Calculated properties

DFT-r2SCAN run on Gd2MnFeC4 (No. 6) (remark: the magnetic order is undecided) finished: total spin moment = 9.90 μB/formula unit
HISS run on TiMoFe2As4 (No. 6) (remark: another spin order may be lower) finished: total spin moment per formula unit = 6.04 μB
DFT-r2SCAN run on HfPt3In5 (P3m1) finished: net moment = 0.00 μB/formula unit
r²SCAN+rVV10 run on orthorhombic perovskite NaMgH3 finished: total magnetic moment per formula unit = 0.00 μB